Calculated properties

BaPd2P2 (space group I4/mmm, #139); MACE-MPA-0 (machine-learned potential); lowest zone-center optical phonon frequency (negative if imaginary) 63.93 cm⁻¹
Sc2CoAl8 (space group P4/mmm, #123), (113) surface, terminated by 2 Al, with ScAl beneath; r2SCAN; tensile surface stress τ averaged over in-plane directions 1.8 N/m
TaSi7C8 (space group Cm, #8), neutral vacant silicon site (Va_Si) (site 6 of 7), 32-atom host supercell, chemical potentials taken from the elemental phases; MS0 (remark: doubtful: it includes the strain energy of another functional's geometry); formation energy E_f 5.30 eV
Sb(0001)/CaGe2O5(10-1) stack; r²SCAN+rVV10; shortest distance across the interface 2.53 angstrom; potential step due to the interface dipole 1.33 eV